VFe₂Pt in P4/mmm; r2SCAN meta-GGA; mean Bader basin volume (V): 9.9 Å³; mean Bader basin volume (Fe): 11.6 Å³; mean Bader basin volume (Pt): 19.4 Å³
LuCoSi in Pnma; r2SCAN meta-GGA; mean Bader basin volume (Lu): 13.8 Å³; mean Bader basin volume (Co): 15.2 Å³; mean Bader basin volume (Si): 18.1 Å³
Li₅AlS₄ in Pmmn; r2SCAN meta-GGA; mean Bader basin volume (Li): 3.7 Å³; mean Bader basin volume (Al): 5.0 Å³; mean Bader basin volume (S): 38.9 Å³
cubic double perovskite Ba₂GdRuO₆; r2SCAN meta-GGA; mean Bader basin volume (Ba): 22.9 Å³; mean Bader basin volume (Gd): 13.6 Å³; mean Bader basin volume (Ru): 9.6 Å³; mean Bader basin volume (O): 13.3 Å³